r²SCAN+rVV10 gives C6H3B3F9K3 (P-1) an elastic constant (C45) of -0.8 GPa, an elastic constant (C46) of -4.0 GPa and an elastic constant (C56) of 2.9 GPa. DFT-r2SCAN predicts that Rh2SnTa (I4/mmm) has an elastic constant (C11) of 275 GPa, an elastic constant (C12) of 184 GPa, an elastic constant (C13) of 194 GPa, an elastic constant (C33) of 319 GPa, an elastic constant (C44) of 79.0 GPa and an elastic constant (C66) of 97.1 GPa. DFT-r2SCAN predicts that Nb2PtV3 (P63/mmc) has an elastic constant (C11) of 333 GPa, an elastic constant (C12) of 158 GPa, an elastic constant (C13) of 150 GPa, an elastic constant (C33) of 399 GPa and an elastic constant (C44) of 84.0 GPa. DFT-r2SCAN predicts that BrNaO3 (P213) has an elastic constant (C11) of 62.5 GPa, an elastic constant (C12) of 17.7 GPa and an elastic constant (C44) of 16.7 GPa. Experimentally, it has a C11 of 54.78 GPa (single crystal), a C12 of 17 GPa (single crystal, 298 K, ultrasonic) and a C44 of 15.05 GPa (single crystal). DFT-r2SCAN predicts that HfNbB2 (Amm2) has an elastic constant (C44) of 200 GPa, an elastic constant (C55) of 197 GPa and an elastic constant (C66) of 235 GPa. DFT-r2SCAN predicts that O9P2Ti2 (P-1) has an elastic constant (C24) of 10.7 GPa, an elastic constant (C25) of 5.9 GPa, an elastic constant (C26) of 21.4 GPa, an elastic constant (C34) of 9.3 GPa, an elastic constant (C35) of 37.5 GPa and an elastic constant (C36) of 8.7 GPa. DFT-r2SCAN predicts that In5Pd2Zr4 (P2/m) has an elastic constant (C44) of 54.9 GPa, an elastic constant (C55) of 49.9 GPa, an elastic constant (C66) of 62.3 GPa, an elastic constant (C15) of -5.4 GPa, an elastic constant (C25) of 4.2 GPa and an elastic constant (C35) of 0.8 GPa. DFT-r2SCAN predicts that Ba4Cu3O6Se (Im-3m) has an elastic constant (C11) of 163 GPa, an elastic constant (C12) of 64.7 GPa and an elastic constant (C44) of 50.8 GPa. DFT-r2SCAN predicts that Ba2Ru2P2N (C2/m) has an elastic constant (C46) of 2.4 GPa. DFT-r2SCAN gives Ca2Ga3Pt4Zr (P-4m2) an elastic constant (C11) of 134 GPa, an elastic constant (C12) of 103 GPa, an elastic constant (C13) of 102 GPa, an elastic constant (C33) of 196 GPa, an elastic constant (C44) of 39.6 GPa and an elastic constant (C66) of 53.9 GPa. r²SCAN+U+rVV10 predicts that TlV2Cl8 (C2/m) has an elastic constant (C46) of -3.0 GPa. DFT-r2SCAN predicts that Ag2F4Sr (C2/m) has an elastic constant (C46) of 1.4 GPa. r²SCAN+rVV10 predicts that PdPtTe4 (P2/m) has an elastic constant (C11) of 61.6 GPa, an elastic constant (C12) of 36.4 GPa, an elastic constant (C13) of 36.1 GPa, an elastic constant (C22) of 146 GPa, an elastic constant (C23) of 45.7 GPa and an elastic constant (C33) of 140 GPa. r²SCAN+rVV10 predicts that Al2As6Sr5 (Pbam) has an elastic constant (C11) of 112 GPa, an elastic constant (C12) of 19.2 GPa, an elastic constant (C13) of 22.6 GPa, an elastic constant (C22) of 90.3 GPa, an elastic constant (C23) of 31.0 GPa and an elastic constant (C33) of 103 GPa. DFT-r2SCAN predicts that CrTh2N3 (Immm) has an elastic constant (C11) of 305 GPa, an elastic constant (C12) of 95.7 GPa, an elastic constant (C13) of 124 GPa, an elastic constant (C22) of 405 GPa, an elastic constant (C23) of 127 GPa and an elastic constant (C33) of 401 GPa. DFT-r2SCAN predicts that Fe2PrSi2 (I4/mmm) has an elastic constant (C11) of 188 GPa, an elastic constant (C12) of 91.9 GPa, an elastic constant (C13) of 72.8 GPa, an elastic constant (C33) of 205 GPa, an elastic constant (C44) of 72.0 GPa and an elastic constant (C66) of 92.6 GPa. r²SCAN+rVV10 gives C8H22N8NiO10 (P-1) an elastic constant (C11) of 68.4 GPa, an elastic constant (C12) of 25.6 GPa, an elastic constant (C13) of 24.8 GPa, an elastic constant (C22) of 35.4 GPa, an elastic constant (C23) of 21.6 GPa and an elastic constant (C33) of 47.5 GPa. DFT-r2SCAN predicts that CoCsH6Mg (P312) has an elastic constant (C11) of 66.2 GPa, an elastic constant (C12) of 23.7 GPa, an elastic constant (C13) of 12.4 GPa, an elastic constant (C33) of 58.0 GPa, an elastic constant (C44) of 8.3 GPa and an elastic constant (C15) of -3.5 GPa. DFT-r2SCAN predicts that O5V2 (Pbam) has an elastic constant (C11) of 31.4 GPa, an elastic constant (C12) of 37.0 GPa, an elastic constant (C13) of 2.8 GPa, an elastic constant (C22) of 111 GPa, an elastic constant (C23) of 8.6 GPa and an elastic constant (C33) of 174 GPa. r²SCAN+U gives Ba2Mn(PO4)2 (P21/c) an elastic constant (C11) of 91.6 GPa, an elastic constant (C12) of 49.6 GPa, an elastic constant (C13) of 40.5 GPa, an elastic constant (C22) of 107 GPa, an elastic constant (C23) of 68.7 GPa and an elastic constant (C33) of 121 GPa. r²SCAN+rVV10 gives AlLa5Se4 (I4/m) an elastic constant (C16) of 24.6 GPa. DFT-r2SCAN predicts that GeMnTb (Pnma) has an elastic constant (C11) of 174 GPa, an elastic constant (C12) of 45.1 GPa, an elastic constant (C13) of 41.5 GPa, an elastic constant (C22) of 162 GPa, an elastic constant (C23) of 58.1 GPa and an elastic constant (C33) of 122 GPa. r²SCAN+rVV10 gives C14H10CdN6S2 (P-1) an elastic constant (C45) of -4.3 GPa, an elastic constant (C46) of -0.9 GPa and an elastic constant (C56) of 0.8 GPa. DFT-r2SCAN gives Sr2MgIrO6 (I4/m) an elastic constant (C11) of 224 GPa, an elastic constant (C12) of 85.8 GPa, an elastic constant (C13) of 109 GPa, an elastic constant (C33) of 222 GPa, an elastic constant (C44) of 38.8 GPa and an elastic constant (C66) of 81.1 GPa. r²SCAN+rVV10 predicts that Ga2Se3 (P6122) has an elastic constant (C11) of 81.2 GPa, an elastic constant (C12) of 29.9 GPa, an elastic constant (C13) of 16.7 GPa, an elastic constant (C33) of 58.4 GPa and an elastic constant (C44) of 18.9 GPa. DFT-r2SCAN predicts that M-HoO4Ta has an elastic constant (C46) of -6.2 GPa. r²SCAN+rVV10 and r²SCAN gives Ag4Te4Ti (I-42m) an elastic constant (C11) of 60.2 GPa, an elastic constant (C12) of 36.3 GPa, an elastic constant (C13) of 39.1 GPa, an elastic constant (C33) of 59.2 GPa, an elastic constant (C44) of 10.8 GPa and an elastic constant (C66) of 20.0 GPa. DFT-r2SCAN predicts that Fe3Pd2Pt (Cmmm) has an elastic constant (C44) of 99.2 GPa, an elastic constant (C55) of 96.8 GPa and an elastic constant (C66) of 128 GPa. r²SCAN+rVV10 gives C6H6Au2N4Sn (C2/c) an elastic constant (C46) of -1.5 GPa. DFT-r2SCAN predicts that Ag2HfPd5 (I4/mmm) has an elastic constant (C11) of 219 GPa, an elastic constant (C12) of 121 GPa, an elastic constant (C13) of 137 GPa, an elastic constant (C33) of 197 GPa, an elastic constant (C44) of 78.9 GPa and an elastic constant (C66) of 73.3 GPa. DFT-r2SCAN gives BeCN2 (I-42d) an elastic constant (C11) of 136 GPa, an elastic constant (C12) of 43.8 GPa, an elastic constant (C13) of 108 GPa, an elastic constant (C33) of 434 GPa, an elastic constant (C44) of 47.4 GPa and an elastic constant (C66) of 53.0 GPa. DFT-r2SCAN predicts that Ag3F7Ru (Cm) has an elastic constant (C46) of 5.3 GPa.